DFT results

According to rev-vdW-DF2, Bi$_{2}$Au$_{3}$Na$_{2}$Cs in R$\bar{3}$m (remark: doubtful: it relaxed to a cell whose proportions differ from the given one's by over 8%) has a unit cell volume (hexagonal axes, 24 atoms) of 699.1 Å³.
According to DFT (PBEsol), InHg$_{2}$AgS$_{4}$ in Pmn2$_{1}$ has a unit cell volume of 393.8 Å³, a number of formula units Z of 2 and a volume per atom of 24.61 Å³.